Simulation summary

r2SCAN meta-GGA gives Y3NiIn2Ga3 in P-62m, No. 189 a unit cell volume of 190.6 Å³ and a number of atoms in the cell of 9. r2SCAN meta-GGA gives RaZn2 in P6/mmm, No. 191 a unit cell volume (3 atoms) of 90.33 Å³. r2SCAN meta-GGA gives Ga2Sn2S5 in Pna21, No. 33 a cell volume of 871.9 Å³, a number of atoms in the cell of 36 and a volume per atom of 24.22 Å³. r2SCAN meta-GGA gives NdSm2Tb5 in Pbam, No. 55 a cell volume V of 525.3 Å³ and a number of atoms in the cell of 16. r2SCAN meta-GGA predicts that TlBCl4 in P-421c, No. 114 has a unit-cell volume of 331.9 Å³ and a number of formula units Z of 2. r2SCAN+rVV10 gives K2Au2Se3 in C2/c, No. 15 a conventional cell volume of 809.5 Å³ and a number of formula units Z of 4. r2SCAN+rVV10 gives Zn2GaSe3Br in P1 a unit cell volume of 342.2 Å³ and a number of atoms in the cell of 14. MACE-MPA-0 (machine-learned potential) gives Pb6S5Se in P2/m, No. 10 a cell volume V (12 atoms) of 333.1 Å³. r2SCAN meta-GGA predicts that AlBO3 in P-3m1, No. 164 has a cell volume of 254.1 Å³ and a number of atoms in the cell of 30. r2SCAN+rVV10 predicts that PbSe4 in P212121, No. 19 has a unit cell volume of 575.2 Å³ and a number of atoms in the cell of 20. DFT (PBE) gives Ta3VS10 in P4mm a unit cell volume of 468.4 Å³ and a number of atoms in the cell of 14. r2SCAN+rVV10 gives YAgTe2 in P-3m1 a volume of the conventional unit cell of 114.1 Å³ and a number of atoms in the cell of 4. r2SCAN+rVV10 predicts that Os3C4O4I8 in P-1, No. 2 has a unit cell volume of 506.5 Å³ and a number of atoms in the cell of 19. HSE06+D3 gives defect chalcopyrite ZnAl2Te4 a cell volume of 406.0 Å³ and a number of atoms in the cell of 14. OFR2 predicts that ZrNbAl4 in F-43m, No. 216 has a conventional cell volume of 394.0 Å³ and a number of formula units Z of 4. DFT (PBEsol) gives FeSbAs in Pmn21, No. 31 a unit cell volume of 101.8 Å³ and a number of formula units Z of 2.